SnSi6C7 [No. 146], neutral C interstitial, supercell size: 28 atoms | r2SCAN | greatest distance moved by any host atom: 0.636 Å